Simulation summary

Within r2SCAN+SOC, BiScS3 (P21/m) (remark: The undoped crystal's own electrons and holes change the coefficient by 10 μV/K or more up to 10¹⁸ per cm³ at 900 K, and the second set's often at heavier doping and lower temperature too. Those values hang on the gap, and on giving electrons and holes the same relaxation time. r2SCAN usually makes a gap too narrow. HSE06 gives these bands a gap of 1.39 eV) is found to have an intrinsic thermopower at 600 K of 37 μV K⁻¹.

La4YN5 (I4) was studied in r2SCAN+SOC (remark: The undoped crystal's own electrons and holes change the coefficient by 10 μV/K or more up to 10¹⁹ per cm³ at 600 K and up to 10²⁰ at 900 K, and the second set's often at heavier doping and lower temperature too. Those values, of which some even have their sign reversed, hang on the gap, and on giving electrons and holes the same relaxation time. r2SCAN usually makes a gap too narrow. HSE06 gives these bands a gap of 0.92 eV), where its thermoelectric power of the undoped crystal parallel to the a axis at room temperature equals -540 μV K⁻¹, its thermoelectric power of the undoped crystal parallel to the a axis at 600 K equals -295 μV K⁻¹, its thermoelectric power of the undoped crystal parallel to the a axis at 900 K equals -218 μV K⁻¹, its intrinsic c-axis thermopower at room temperature equals 542 μV K⁻¹, its intrinsic c-axis thermopower at 600 K equals 341 μV K⁻¹ and its intrinsic c-axis thermopower at 900 K equals 263 μV K⁻¹.

Within r2SCAN+SOC, BaMg5Si3 (Cmcm) (remark: The undoped crystal's own electrons and holes change the coefficient by 10 μV/K or more up to 10¹⁹ per cm³ at 300 K, up to 10²⁰ at 600 K and up to 10²⁰ at 900 K, and the second set's often at heavier doping and lower temperature too. Those values, of which some even have their sign reversed, hang on the overlap, and on giving electrons and holes the same relaxation time. r2SCAN can close a real gap. HSE06 gives these bands a gap of 0.07 eV) is found to have an intrinsic thermopower at room temperature of 8 μV K⁻¹, an intrinsic thermopower at 600 K of -2 μV K⁻¹ and an intrinsic thermopower at 900 K of -8 μV K⁻¹.

Within HSE06+SOC, RbSc5Te8 (C2/m) is found to have an intrinsic thermopower at 600 K of 175 μV K⁻¹ and an intrinsic thermopower at 900 K of 126 μV K⁻¹.

Within r2SCAN+SOC, delafossite CuGaO2 (R-3m) (remark: The undoped crystal's own electrons and holes change the coefficient by 10 μV/K or more up to 10¹⁸ per cm³ at 900 K, and the second set's often at heavier doping and lower temperature too. Those values hang on the gap, and on giving electrons and holes the same relaxation time. r2SCAN usually makes a gap too narrow. HSE06 gives these bands a gap of 2.43 eV) is found to have a thermoelectric power of the undoped crystal parallel to the a axis at 900 K of -234 μV K⁻¹ and an intrinsic c-axis thermopower at 900 K of -641 μV K⁻¹.

Within r2SCAN+SOC, HfSe3 (P21/m) (remark: The undoped crystal's own electrons and holes change the coefficient by 10 μV/K or more up to 10¹⁹ per cm³ at 600 K and up to 10²⁰ at 900 K, and the second set's often at heavier doping and lower temperature too. Those values, of which some even have their sign reversed, hang on the gap, and on giving electrons and holes the same relaxation time. r2SCAN usually makes a gap too narrow. HSE06 gives these bands a gap of 0.79 eV) is found to have an intrinsic thermopower at room temperature of -275 μV K⁻¹, an intrinsic thermopower at 600 K of -231 μV K⁻¹ and an intrinsic thermopower at 900 K of -209 μV K⁻¹.

LiYbSb (Pnma) was studied in r2SCAN+SOC (remark: The undoped crystal's own electrons and holes change the coefficient by 10 μV/K or more up to 10²¹ per cm³ at 300 K, up to 10²¹ at 600 K and up to 10²¹ at 900 K, and the second set's often at heavier doping and lower temperature too. Those values, of which some even have their sign reversed, hang on the overlap, and on giving electrons and holes the same relaxation time. r2SCAN can close a real gap; The holes are so heavy that they may hop rather than move in bands, which the calculation assumes), where its intrinsic c-axis thermopower at room temperature equals -67 μV K⁻¹, its intrinsic c-axis thermopower at 600 K equals -72 μV K⁻¹ and its intrinsic c-axis thermopower at 900 K equals -68 μV K⁻¹.

YRh3Si2 (P6/mmm) was studied in HSE06+SOC, where its intrinsic thermopower at room temperature equals -3 μV K⁻¹, its intrinsic thermopower at 600 K equals -4 μV K⁻¹ and its intrinsic thermopower at 900 K equals -6 μV K⁻¹.